C7H11NO7 in P2_1, no. 4 was studied in r2SCAN+rVV10, where its volume of the conventional unit cell (Z = 2) equals 435.2 Å³.
Within r²SCAN, AlPOTe3 in P1 is found to have a volume of the conventional unit cell of 181.0 Å³ and a number of formula units Z of 1.
Within r2SCAN+U, manganese hexafluorozirconate (MnZrF6) in P6_3/mmc, no. 194 is found to have a volume of the conventional unit cell of 279.2 Å³ and a number of formula units Z of 2.
Within vdW-DF3-opt1, AsCaCu in P6_3/mmc, no. 194 is found to have a volume of the conventional unit cell (6 atoms) of 116.1 Å³.
Si5Sn7 in C2, no. 5 was studied in r²SCAN, where its volume of the conventional unit cell (24 atoms) equals 679.4 Å³.
TiNbRe2 in C2/m was studied in MACE-MPA-0 (machine-learned potential), where its volume of the conventional unit cell (8 atoms) equals 125.8 Å³.
Sr3CaGe2O8 in Amm2 was studied in HSE06, where its volume of the conventional unit cell (28 atoms) equals 354.5 Å³ and its volume per atom equals 12.66 Å³.
ordered K0.5Li0.5F in Pbca, no. 61 was studied in r2SCAN+rVV10, where its volume of the conventional unit cell (64 atoms) equals 866.6 Å³.
Within r2SCAN+rVV10, GaBr2 in Pnna is found to have a volume of the conventional unit cell of 734.6 Å³, a number of atoms in the cell of 24 and a volume per atom of 30.61 Å³.
Sc2SrSnO6 in R3 was studied in MACE-MPA-0 (machine-learned potential), where its volume of the conventional unit cell (hexagonal axes) equals 401.2 Å³, its number of formula units Z equals 3 and its volume per atom equals 13.37 Å³.
PtV6W in I4/mmm, no. 139 was studied in r²SCAN, where its volume of the conventional unit cell (16 atoms) equals 218.2 Å³ and its volume per atom equals 13.64 Å³.
O12P4W in I-4, no. 82 was studied in r²SCAN, where its volume of the conventional unit cell (Z = 2) equals 395.4 Å³ and its volume per atom equals 11.63 Å³.
Within PET-OMat-S (machine-learned potential), ordered Ta0.5Nb0.5Mo in C2/m, no. 12 is found to have a volume of the conventional unit cell (8 atoms) of 135.4 Å³.
Within MACE-MPA-0 (machine-learned potential), In2CO in R3m is found to have a volume of the conventional unit cell (hexagonal axes, Z = 3) of 202.5 Å³.
Within mBEEF, Cs2F6KMo in Fm-3m, no. 225 is found to have a volume of the conventional unit cell (40 atoms) of 809.0 Å³.
Within rVV10, C12F8N4O2 in C2/m is found to have a volume of the conventional unit cell of 600.5 Å³ and a number of atoms in the cell of 52.
Within PBEsol, Bi2CdK2Rb2 in R-3m, no. 166 is found to have a volume of the conventional unit cell (hexagonal axes) of 1004 Å³ and a number of atoms in the cell of 21.
Within SevenNet-0 (machine-learned potential), Cd2Cl7K3 in I4/mmm, no. 139 is found to have a volume of the conventional unit cell of 724.7 Å³, a number of formula units Z of 2 and a volume per atom of 30.20 Å³.
Co2TeO6 in P-31m was studied in r2SCAN+rVV10, where its volume of the conventional unit cell equals 97.29 Å³ and its number of formula units Z equals 1.
Within r²SCAN, Cs2SbI2Cl3 in Cm is found to have a volume of the conventional unit cell (Z = 2) of 702.4 Å³.
Zn2Si2SbAs3 in C2 was studied in r²SCAN, where its volume of the conventional unit cell (16 atoms) equals 365.9 Å³.
F3LiZn in Pnma, no. 62 was studied in LDA, where its volume of the conventional unit cell (20 atoms) equals 194.7 Å³.
Within r²SCAN, MoTa2 in P4/nmm, no. 129 is found to have a volume of the conventional unit cell (Z = 2) of 102.7 Å³.
defect chalcopyrite manganese thiogallate was studied in PBEsol, where its volume of the conventional unit cell (14 atoms) equals 293.8 Å³.
Within r²SCAN, Rb4AuF5 in R-3m is found to have a volume of the conventional unit cell (hexagonal axes, 30 atoms) of 696.9 Å³ and a volume per atom of 23.23 Å³.
BaO6OsRu in P-6c2, no. 188 was studied in r²SCAN, where its volume of the conventional unit cell (18 atoms) equals 270.7 Å³ and its volume per atom equals 15.04 Å³.
AgCl5 in R3m, no. 160 was studied in PBE, where its volume of the conventional unit cell (hexagonal axes) equals 647.6 Å³ and its number of formula units Z equals 3.
NaFe10Co12Bi2 in P4/mmm was studied in r²SCAN, where its volume of the conventional unit cell equals 342.2 Å³, its number of atoms in the cell equals 25 and its volume per atom equals 13.69 Å³.
Within r2SCAN+rVV10, AuO2Sc in P6_3/mmc, no. 194 is found to have a volume of the conventional unit cell (Z = 2) of 109.1 Å³.
BaSrCa2Sb2O in I4mm was studied in SevenNet-l3i5 (machine-learned potential), where its volume of the conventional unit cell (Z = 2) equals 413.6 Å³.
Within r2SCAN+rVV10, Co3Ge in P6_3/mmc, no. 194 is found to have a volume of the conventional unit cell (Z = 2) of 89.28 Å³ and a volume per atom of 11.16 Å³.
Within r²SCAN, Ge4La3Ni4 in Immm, no. 71 is found to have a volume of the conventional unit cell (Z = 2) of 425.3 Å³ and a volume per atom of 19.33 Å³.